DFT results

Calculations on MgCd2FeSn2O8 (space group C2, #5) with PBEsol+DMFT at 600 K, paramagnetic yield a calculated energy gap of the paramagnetic state from dynamical mean-field theory of 0.5 eV. With r²SCAN+rVV10, we obtain for Cs2NaLuBi2 (space group Ibam, #72) a mean atomic volume of 41.8 Å³ per atom. Calculations on Pd8CuIn2 (space group C2/m, #12) with r²SCAN yield a mean atomic volume of 15.5 Å³ per atom. Calculations on Ba6ZrS8 (space group Fm-3m, #225) with r²SCAN+rVV10 yield a K/μ of 1.75, a longitudinal sound velocity of 4.47 km s⁻¹, a transverse elastic wave velocity v_t of 2.55 km s⁻¹, a mean acoustic wave velocity of 2.83 km s⁻¹, a θ_Debye of 264 K and a minimum lattice thermal conductivity of 0.52 W/m·K. Calculations on BaAg4Al6 (space group P-6m2, #187) with r²SCAN yield a mean Bader effective charge Q_B of Ba of 1.18 e, a mean Bader effective charge Q_B of Ag of -1.64 e and a mean Bader effective charge Q_B of Al of 0.89 e. With r²SCAN, we obtain for Ti2Pd9Sn (space group P4/mmm, #123) an interband contribution to ε_2 at 3 eV of 21 and an interband contribution to ε_2 at 5 eV of 6.3. Calculations on Sc3MgRu2 (space group P4/mmm, #123) with r²SCAN yield a Drude plasma frequency of 4.7 eV, a v_F,rms of 0.54 ×10⁶ m/s, an electronic density of states N(E_F) for both spin directions of 0.56 per eV per atom, a λ_e-ph of 0.24, an electron-phonon coupling parameter for transport of 0.24 and an energy below which phonons contribute 50% of the transport coupling constant λ_tr of 20 meV. Calculations on GaTaSe2 (space group P-6m2, #187) with r²SCAN yield an average interband ε₂ between 800 and 2500 nm of 19.